First-principles data

HSE06 predicts that C replacing O (C_O) in glassy SnO2 (remark: this method missed its lab check; a learned potential made the glass) has a σ of the vertical level E − EV over sites, q = -2 → -1 of 0.74 eV.
HSE06 gives Ge replacing Si (Ge_Si) in glassy SiO2 (remark: this method missed its lab check; a learned potential made the glass; HSE06 spreads holes too much in silica) a σ of the vertical level E − EV over sites, q = +1 → 0 of 0.34 eV, a σ of the vertical level E − EV over sites, q = -1 → 0 of 0.19 eV and a σ of the vertical level E − EV over sites, q = -2 → -1 of 0.54 eV.
HSE06 predicts that H on O's site in amorphous Hf2Si2O5N2 (remark: this method missed its lab check in oxides; a learned potential made the glass) has a σ of the vertical level E − EV over sites, q = 0 → +1 of 0.83 eV and a σ of the vertical level E − EV over sites, q = -1 → 0 of 0.35 eV.
HSE06 gives a B interstitial defect (B_i) in glassy Ta2O5 (remark: this method missed its lab check; a learned potential made the glass) a σ of the vertical level E − EV over sites, q = +2 → +3 of 0.24 eV and a σ of the vertical level E − EV over sites, q = +1 → +2 of 0.54 eV.